First-principles data

Ba₂NiIrBr (space group P6̄m2)
functional: r2SCAN+rVV10
net magnetic moment: 0.00 μB/formula unit

Mn₂Ni₃Bi₄ (space group P4₂/m)
functional: r2SCAN
net magnetic moment: 8.53 μB/formula unit

Hf₅Ge₄ (space group P2₁/c)
functional: r2SCAN
net magnetic moment: 0.00 μB/formula unit

PbBrF (lead fluorobromide) (space group Pnma)
functional: r2SCAN
net magnetic moment: 0.00 μB/formula unit

Re₅FeCo₄ (space group P4/mmm)
functional: PBEsol
remark: doubtful
net magnetic moment: 0.33 μB/formula unit

Pr₅NiPb₃ (space group P6₃/mcm)
functional: r2SCAN
remark: 4f moments left out; the magnetic order is undecided
net magnetic moment: 0.65 μB/formula unit

Pt2AlGe (space group P21/c)
functional: r2SCAN
net magnetic moment: 0.00 μB/formula unit

Cu₄MnCdSn₂S₈ (space group Amm2)
functional: LDA
remark: another spin order may be lower
net magnetic moment: 4.65 μB/formula unit

TiMoHf₂ (space group Fm3̄m)
functional: PBE
remark: doubtful; another spin order may be lower
net magnetic moment: 1.72 μB/formula unit

Pd3Pb3Bi4 (space group I422)
functional: r2SCAN+rVV10
net magnetic moment: 0.00 μB/formula unit

Ca2AsCl (space group R-3m)
functional: r2SCAN
net magnetic moment: 0.00 μB/formula unit

BaMg₂Bi₂ (space group P3̄m1)
functional: r2SCAN+rVV10
net magnetic moment: 0.00 μB/formula unit

Co2NiAl (space group I4/mmm)
functional: revPBE
remark: another spin order may be lower
net magnetic moment: 3.05 μB/formula unit

Ru₂Co₃Al₅ (space group P6̄m2)
functional: PBEsol
remark: another spin order may be lower
net magnetic moment: 1.65 μB/formula unit

BaSr4O5 (space group R-3m)
functional: r2SCANh
net magnetic moment: 0.00 μB/formula unit

K₂InIO₆ (space group Fm3̄m)
functional: r2SCAN
net magnetic moment: 0.00 μB/formula unit

InGa₂Ge₃ (space group Ama2)
functional: r2SCAN
net magnetic moment: 0.00 μB/formula unit

Nb₃N₄ (space group Pm3̄m)
functional: r2SCAN
net magnetic moment: 0.00 μB/formula unit

Sr₁₂BiTa₇O₃₂ (space group P1)
functional: HSE06
net magnetic moment: 0.00 μB/formula unit

Mn2P (space group P4/nmm)
functional: MS-B86bl
remark: not the ground state
net magnetic moment: 4.94 μB/formula unit

KFeO₃ (space group R3)
functional: LDA+U
net magnetic moment: 0.00 μB/formula unit

TlGa9(OH)10F20 (space group P-1)
functional: r2SCAN
net magnetic moment: 0.00 μB/formula unit

SbPS₄ (antimony thiophosphate) (space group C2)
functional: r2SCAN+rVV10
net magnetic moment: 0.00 μB/formula unit

TiMoS3 (space group P21/m)
functional: r2SCAN
net magnetic moment: 0.00 μB/formula unit